formula	method	remark	result
MgS(100) [Fm-3m]/BN(0001) [P6_3/mmc]	r2SCAN+rVV10	-	separation work 0.32 J m⁻²; shortest film–substrate distance 3.49 Å; interface dipole potential 0.24 eV
SrTa2O6(100) [Pnma]/HfSe3(001) [P2_1/m]	r2SCAN+rVV10	-	separation work 0.377 J m⁻²; shortest film–substrate distance 3.18 Å; interface dipole potential -0.185 eV
Cm InGa3N4(010) [wurtzite (11-20)] on P63mc ZnO(11-20)	r2SCAN+rVV10	-	separation work 3.34 J m⁻²; shortest film–substrate distance 1.93 Å; interface dipole potential -0.0412 eV
Na2Se(110) [Fm-3m]/Mg2Sn(110) [Fm-3m], lattice match 3	r2SCAN+rVV10	-	separation work 1.07 J m⁻²; shortest film–substrate distance 2.84 Å; interface dipole potential -1.78 eV
Fd-3m LiGa(111) on P6222 NbSi2(0001)	r2SCAN+rVV10	-	separation work 1.36 J m⁻²; shortest film–substrate distance 2.40 Å; CPD -1.29 eV
SrBi2Ta2O9(110) [Cmc2_1]/PdF4(110) [Fdd2]	r2SCAN+rVV10	-	separation work 1.43 J m⁻²; shortest film–substrate distance 1.90 Å; interface dipole potential -2.72 eV
NbN(100) [Fm-3m]/MoC(10-10) [P-6m2]	r2SCAN+rVV10	-	separation work 3.58 J m⁻²; shortest film–substrate distance 2.03 Å; CPD -2.37 eV
Co(0001) on YVO4(110) (zircon structure)	r2SCAN+rVV10	this method failed a lab check: a work of adhesion's change between two substrates	ideal work of separation (W_sep) 1.11 J m⁻²; effective work of adhesion min(W_sep, 2γ_metal) 1.11 J m⁻²; angle of contact 124 deg
Au(111) on Si-ended La2SiO5(010) (X1 oxyorthosilicate structure)	r2SCAN+rVV10	this method failed a lab check: a work of adhesion's change between two substrates	ideal work of separation (W_sep) 0.68 J m⁻²; effective work of adhesion min(W_sep, 2γ_metal) 0.68 J m⁻²; angle of contact 116 deg
Mo(111) [Im-3m]/BaSi2O5(100) [Pnma]	r2SCAN+rVV10	this method failed a lab check: work of separation	separation work 0.884 J m⁻²
P-4m2 AlInAs2(100) [zincblende (110)] on I4/mmm La2O2Te(103)	r2SCAN+rVV10	-	separation work 0.79 J m⁻²; shortest film–substrate distance 1.80 Å; interface dipole potential 1.51 eV
Rb2ZnCl4(010) [Pnma]/SnTe(110) [Fm-3m]	r2SCAN+rVV10	-	separation work 0.26 J m⁻²; shortest film–substrate distance 3.04 Å; interface dipole potential -0.29 eV
YSi2(001) [I4_1/amd]/MoS2(0001) [R3m]	r2SCAN+rVV10	this method failed a lab check: work of separation	separation work 0.350 J m⁻²
P63/mmc AuSn(0001) on Pm-3m NbRh3(110)	r2SCAN+rVV10	-	separation work 3.65 J m⁻²; shortest film–substrate distance 2.61 Å; CPD 0.28 eV
Pmc21 AlInN2(100) [wurtzite (11-20)] on P-43m Cu3TaTe4(110)	r2SCAN+rVV10	-	separation work 0.83 J m⁻²; shortest film–substrate distance 1.90 Å; interface dipole potential -0.41 eV
Pt(100) [Fm-3m]/Ti3SiC2(10-12) [P6_3/mmc], lattice match 3	r2SCAN+rVV10	-	separation work 4.64 J m⁻²; shortest film–substrate distance 1.98 Å; CPD 1.22 eV